Calculated properties

| Formula | Space group | Method | Result |
|---|---|---|---|
| Sr2CdO3 | P-3m1 | r²SCAN | unit cell volume (6 atoms) 93.51 Å³; volume per atom 15.59 Å³ |
| Ti4TaPt5 | P4/mmm | r²SCAN | unit cell volume (10 atoms) 155.2 Å³ |
| TiZrZn2 | P4/mmm | HSE | unit cell volume (4 atoms) 67.50 Å³; volume per atom 16.87 Å³ |
| AgBSe2 | C2/m | LDA | unit cell volume (Z = 4) 310.3 Å³ |
| zinc-blende CdTe | F-43m | Stillinger-Weber (force field) | unit cell volume (8 atoms) 275.4 Å³; volume per atom 34.43 Å³ |
| TiGeO4 | I-4m2 | AM05 | unit cell volume 135.6 Å³; number of atoms in the cell 12 |
| Dy2MnP2 | Cmcm | GGA-PBE | unit cell volume 395.6 Å³; number of formula units Z 4 |
| Sc6SnGeSe4 | C2/m | r²SCAN | unit cell volume 515.6 Å³; number of atoms in the cell 24 |
| LaIrRhAs2 | P4/nmm | GGA-PBEsol | unit cell volume 182.9 Å³; number of atoms in the cell 10 |
| La3BiIn4O12 | Pm | LDA | unit cell volume (20 atoms) 274.2 Å³ |
| V5Ge3 | I4/mcm | GGA-PBE | unit cell volume (Z = 4) 444.2 Å³ |
| Co4GeSi3 | R3 | GFN1-xTB (tight binding) | unit cell volume (hexagonal axes) 278.5 Å³; number of formula units Z 3; volume per atom 11.61 Å³ |
| Ni3Pt2In2Ga8 | R-3m | r²SCAN | unit cell volume (hexagonal axes) 756.0 Å³; number of formula units Z 3; volume per atom 16.80 Å³ |
| ordered Mo2Se0.75Te0.25 | P3m1 | LDA | unit cell volume 201.8 Å³; number of atoms in the cell 12 |
| GeHfO3 | P4mm | LDA | unit cell volume (Z = 1) 65.93 Å³ |
| Li2Mn2(SO4)3 | Cm | r2SCAN+U | unit cell volume 474.2 Å³; number of atoms in the cell 38 |